Computed values

According to r²SCAN, Ba5Mn2Te2F10 [R-3m, no. 166] has a largest atomic moment of 4.25 μB, a magnetisation of 0.00 T and a lead of parallel spins over the best other order of -268 meV per magnetic atom. According to r²SCAN, NaBi2FeS5 [Cccm, no. 66] has a largest atomic moment of 3.33 μB, a magnetisation of 0.00 T and a lead of parallel spins over the best other order of -506 meV per magnetic atom. At the r²SCAN level, MnCuAsS [Cmcm, no. 63] shows a largest atomic moment of 3.75 μB, a magnetisation of 0.00 T, a size of the spin polarisation at Fermi level of 0.0 % and a lead of parallel spins over the best other order of -285.9 meV per magnetic atom. At the r²SCAN level, HfPtGa [F-43m, no. 216] shows a largest atomic moment of 0.19 μB, a magnetisation of 0.14 T, a size of the spin polarisation at Fermi level of 56 % and a lead of parallel spins over the best other order of 9 meV per magnetic atom.